Simulation summary

Calculations on Y6Zr21C26 (Fm-3m) with GGA-PBEsol (remark: the magnetic order is undecided) yield a net moment of 0.81 μB/formula unit.
With r²SCAN, we obtain for Mn4Pd (I4/m) a total magnetic moment of 0.00 μB per formula unit.